CuAuSn8 (space group C222, No. 21) was studied in GGA-PBEsol, where its unit cell volume equals 490.8 Å³ and its number of atoms in the cell equals 20.
BaMg4Ge2Si (space group P4/mmm, No. 123) was studied in r2SCAN meta-GGA, where its unit cell volume equals 186.1 Å³, its number of formula units Z equals 1 and its volume per atom equals 23.27 Å³.
ScMn8Ge4 (space group P6/mmm) was studied in r2SCAN meta-GGA, where its unit cell volume (Z = 1) equals 190.6 Å³.
Ca2YAg (space group P4mm) was studied in MACE-MPA-0 (machine-learned potential), where its unit cell volume equals 130.4 Å³, its number of formula units Z equals 1 and its volume per atom equals 32.59 Å³.
Within r²SCAN+rVV10, Tl3CeBr2Cl6 (space group P2/m) is found to have a unit cell volume (24 atoms) of 801.4 Å³.
Within HSE06 hybrid DFT, Nd2Bi2Ti3O12 (space group Aea2) is found to have a unit cell volume (76 atoms) of 965.2 Å³ and a volume per atom of 12.70 Å³.
Na5LiCl4Br2 (space group C2) was studied in DFT-LDA, where its unit cell volume (24 atoms) equals 506.2 Å³.
NaLiSe2 (space group P63/mmc, No. 194) was studied in PET-OMat-S (machine-learned potential), where its unit cell volume equals 181.1 Å³ and its number of formula units Z equals 2.
Nb5Mo3 (space group P4/mmm) was studied in PET-OMat-S (machine-learned potential), where its unit cell volume equals 138.1 Å³ and its number of formula units Z equals 1.
Within HSE06 hybrid DFT, Ba6Cu3Sn3SbTe16 (space group R3c, No. 161) is found to have a unit cell volume (hexagonal axes) of 6476 Å³ and a number of formula units Z of 6.
CaRh2GeP (space group I4mm, No. 107) was studied in GGA-PBEsol, where its unit cell volume (Z = 2) equals 164.3 Å³.
Within r²SCAN+rVV10, alpha-potassium aluminium hydride is found to have a unit cell volume of 352.1 Å³ and a number of atoms in the cell of 24.
FeCo2 (space group P-6m2, No. 187) was studied in SevenNet-0 (machine-learned potential), where its unit cell volume equals 66.54 Å³, its number of formula units Z equals 2 and its volume per atom equals 11.09 Å³.
HfTaMoC3 (space group C2/c, No. 15) was studied in PET-MAD-S 1.6 (machine-learned potential), where its unit cell volume equals 268.0 Å³ and its number of atoms in the cell equals 24.
delafossite copper(I) aluminate (space group R-3m, No. 166) was studied in GGA-PBE, where its unit cell volume (hexagonal axes) equals 123.0 Å³, its number of formula units Z equals 3 and its volume per atom equals 10.25 Å³.
LaSb2O4Cl (space group P4/mmm, No. 123) was studied in r2SCAN meta-GGA, where its unit cell volume (8 atoms) equals 133.9 Å³.
PtMo2Te3Se3 (space group R3, No. 146) was studied in r²SCAN+rVV10, where its unit cell volume (hexagonal axes) equals 644.1 Å³ and its number of atoms in the cell equals 27.
Within r²SCAN+D3(BJ), 1T''-vanadium(IV) telluride (space group C2/m, No. 12) is found to have a unit cell volume of 436.9 Å³ and a number of atoms in the cell of 18.
Within GGA-PBEsol, Ge4S3Se (space group Cmmm, No. 65) is found to have a unit cell volume of 314.3 Å³ and a number of formula units Z of 2.
Within rev-vdW-DF2, (CH3F)2(Cl2) (space group P21/c, No. 14) is found to have a unit cell volume (24 atoms) of 314.4 Å³ and a volume per atom of 13.10 Å³.
K3La2DyTe6 (space group C2/m, No. 12) was studied in r²SCAN+rVV10, where its unit cell volume equals 892.1 Å³ and its number of formula units Z equals 2.
AgSn4Se5 (space group I4/m, No. 87) was studied in r2SCAN meta-GGA, where its unit cell volume equals 512.0 Å³, its number of atoms in the cell equals 20 and its volume per atom equals 25.60 Å³.
ScPtNiZn (space group F222, No. 22) was studied in r2SCAN meta-GGA, where its unit cell volume (Z = 4) equals 233.6 Å³.
Within r²SCAN+U, SrY2NiO5 (space group P212121, No. 19) is found to have a unit cell volume (36 atoms) of 496.1 Å³.